Calculated properties

| Crystal | Symmetry | Functional | Remark | ε_s |
|---|---|---|---|---|
| scheelite-type bismuth arsenate | - | DFT-r2SCAN | - | 33 |
| CaAg2SiSeS3 | P1 | DFT-PBEsol | doubtful | 16 |
| strontium vanadium palladium oxide SrV2PdO8 | P-3, No. 147 | r²SCAN+D3(BJ)-ATM | - | 15 |
| Al2Ga2GeSb2Te | C2 | DFT-PBEsol | doubtful | 16 |
| fergusonite ytterbium tantalate | C2/c, No. 15 | r²SCAN and HSE06 | - | 18 |
| Li2AcBS4 | I-42m | r²SCAN+D3(BJ)-ATM | - | 11 |
| yttrium tungsten nitride YWN3 | P21/m, No. 11 | DFT-r2SCAN | - | 19 |
| KMgCl3 (potassium magnesium chloride) | P4/mbm, No. 127 | DFT-r2SCAN | - | 10 |